DFT results

| Compound | Symmetry | System | Method | Result |
|---|---|---|---|---|
| Ag6GeO4(SO4) | No. 141 | at 300 K | r2SCAN | lattice thermal conductivity 1.0 W/(m K); isotopically pure lattice thermal conductivity 1.0 W/(m K); lattice thermal conductivity in 100 nm grains 0.95 W/(m K); lattice thermal diffusivity 0.44 mm²/s; isochoric heat capacity 2.34 MJ/(m³ K) |
| CuCr3O8 | No. 12 | at 600 K | r2SCAN+U | lattice thermal conductivity 2.0 W/(m K); isotopically pure lattice thermal conductivity 2.0 W/(m K); lattice thermal conductivity in 100 nm grains 1.9 W/(m K); lattice thermal diffusivity 0.63 mm²/s; isochoric heat capacity 3.20 MJ/(m³ K); heat capacity weighted anharmonic linewidth percent of frequency 6.0 |
| calcium nitride | No. 167 | at 600 K | r2SCAN | lattice thermal conductivity (a) 3.6 W/(m K); lattice thermal conductivity (b) 3.6 W/(m K); lattice thermal conductivity (c) 4.2 W/(m K) |
| 10H-silicon carbide | No. 156 | at 600 K | r2SCAN | lattice thermal conductivity 130 W/(m K); isotopically pure lattice thermal conductivity 130 W/(m K); lattice thermal conductivity in 100 nm grains 58 W/(m K); lattice thermal diffusivity 38 mm²/s; isochoric heat capacity 3.33 MJ/(m³ K); heat capacity weighted anharmonic linewidth percent of frequency 0.37 |
| KPaAs2 | R-3m | at 300 K | r2SCAN+rVV10 | lattice thermal conductivity (a) 8.3 W/(m K); lattice thermal conductivity (b) 8.3 W/(m K); lattice thermal conductivity (c) 1.9 W/(m K) |
| tellurium trioxide | No. 62 | at 600 K | r2SCAN | lattice thermal conductivity 19 W/(m K); isotopically pure lattice thermal conductivity 19 W/(m K); lattice thermal conductivity in 100 nm grains 13 W/(m K); lattice thermal diffusivity 5.8 mm²/s; isochoric heat capacity 3.18 MJ/(m³ K); heat capacity weighted anharmonic linewidth percent of frequency 1.8 |
| Sr2CaO3 | No. 164 | at 600 K | r2SCAN | lattice thermal conductivity (a) 3.6 W/(m K); lattice thermal conductivity (b) 3.6 W/(m K); lattice thermal conductivity (c) 3.6 W/(m K) |
| BiMnS2Cl | No. 62 | at 300 K | r2SCAN | lattice thermal conductivity 1.4 W/(m K); isotopically pure lattice thermal conductivity 1.4 W/(m K); lattice thermal conductivity in 100 nm grains 1.1 W/(m K); lattice thermal diffusivity 0.81 mm²/s; isochoric heat capacity 1.72 MJ/(m³ K); heat capacity weighted anharmonic linewidth percent of frequency 4.7 |
| LaHfSbO6 | No. 163 | at 600 K | r2SCAN | lattice thermal conductivity 3.0 W/(m K); isotopically pure lattice thermal conductivity 3.0 W/(m K); lattice thermal conductivity in 100 nm grains 2.4 W/(m K); lattice thermal diffusivity 1.1 mm²/s; isochoric heat capacity 2.67 MJ/(m³ K); heat capacity weighted anharmonic linewidth percent of frequency 3.1 |
| SrAu2O4 | I41/a | at 600 K | r2SCAN | lattice thermal conductivity (a) 6.4 W/(m K); lattice thermal conductivity (b) 6.4 W/(m K); lattice thermal conductivity (c) 7.9 W/(m K) |
| SrVO2(PO4) | P21/c | at 600 K | r2SCAN | lattice thermal conductivity 1.4 W/(m K); isotopically pure lattice thermal conductivity 1.4 W/(m K); lattice thermal conductivity in 100 nm grains 1.3 W/(m K); lattice thermal diffusivity 0.49 mm²/s; isochoric heat capacity 2.87 MJ/(m³ K); heat capacity weighted anharmonic linewidth percent of frequency 4.9 |
| CaCuO2 | No. 63 | at 300 K | r2SCAN | lattice thermal conductivity (a) 5.2 W/(m K); lattice thermal conductivity (b) 6.5 W/(m K); lattice thermal conductivity (c) 10 W/(m K) |
| CrMo2Se2S4 | No. 160 | at 300 K | r2SCAN+rVV10 | lattice thermal conductivity 48 W/(m K); isotopically pure lattice thermal conductivity 56 W/(m K); lattice thermal conductivity in 100 nm grains 21 W/(m K); lattice thermal diffusivity 25 mm²/s; isochoric heat capacity 1.92 MJ/(m³ K); heat capacity weighted anharmonic linewidth percent of frequency 0.34 |
| Ca3Ga2Sn2SiO12 | I41/acd | at 600 K | r2SCAN | lattice thermal conductivity (a) 3.0 W/(m K); lattice thermal conductivity (b) 3.0 W/(m K); lattice thermal conductivity (c) 3.8 W/(m K) |
| Sr2FeO3Cl | No. 129 | at 300 K | r2SCAN+U | lattice thermal conductivity (a) 5.2 W/(m K); lattice thermal conductivity (b) 5.2 W/(m K); lattice thermal conductivity (c) 1.4 W/(m K) |
| Mg2CrV3O8 | R-3 | at 600 K | r2SCAN+U | lattice thermal conductivity (a) 14 W/(m K); lattice thermal conductivity (b) 14 W/(m K); lattice thermal conductivity (c) 15 W/(m K) |